DFT results

| crystal | space group | system | theory | electron mobility at 600 K (AMSET) [cm² V⁻¹ s⁻¹] | Seebeck coefficient calculated with AMSET at 600 K and an electron concentration of 10¹⁹ cm⁻³ [μV/K] | maximum n-type power factor at 600 K (AMSET) [μW/(cm K²)] |
|---|---|---|---|---|---|---|
| SnIn₂ZnP₄ | I4̄, tetragonal | temperature: 600, carriers: electrons, doping: 19 | AMSET, without screening, in r2SCAN with spin-orbit coupling | 605 | -161 | 14.4 |